DFT results

We ran r2SCAN on SrRh2B2 [#70] and found that its interband contribution to ε_2 at 3 eV is 13 and its interband contribution to ε_2 at 5 eV is 5.6.
When sinkankasite MnAl(HPO4)2(OH)·6H2O is calculated with r2SCAN+U+rVV10, the site-resolved magnetic moment (Mn) is 4.25 Bohr magnetons.
We ran r2SCAN+U+rVV10 on PbMoBr6 [C2/m] and found that its energy above the hull (EAH) is 92 meV atom⁻¹, its crystal density is 4.91 g/cm^3 and its formation energy with SOC is -0.720 eV/atom.
When Na8SnSb4 [Fd-3m] is calculated with r2SCAN and r2SCAN+rVV10, the clamped-ion dielectric permittivity ε(∞) is 6.98, the ionic part of the relative permittivity is 3.74, the refractive index is 2.64, the birefringence Δn is 0.000, the below-gap reflectance is 0.203 and the electronic polarizability is 63.4 Å³ per formula unit.